Calculated properties

r2SCAN+rVV10 gives Cs3Te in I-42m, #121 a formation energy of -0.9 eV per atom.